{"compound": "Ag2BeSiS4", "space_group": "I-4", "method": "DD-r2SCANH with spin-orbit coupling", "DD-r²SCANH direct–fundamental gap difference Eg,dir − Eg [eV]": 0.15}
{"compound": "orthorhombic BeAlAsTe", "space_group": "Pmm2, No. 25", "method": "DD-r2SCANH with spin-orbit coupling", "DD-r²SCANH direct–fundamental gap difference Eg,dir − Eg [eV]": 0.49}
{"compound": "tetragonal copper beryllium gallium telluride (CuBe₂GaTe₄)", "space_group": "I4̄2m, No. 121", "method": "DD-r2SCANH with spin-orbit coupling", "DD-r²SCANH direct–fundamental gap difference Eg,dir − Eg [eV]": 0.70}